Calculated properties

## (101)-oriented Zn3Cu6Si surface (P2_1/m)
BEEF-vdW, on RPBE's structures results
remark: relaxed again to a volume 8% larger than its try's
adsorption energy of S by BEEF-vdW: -1.12 eV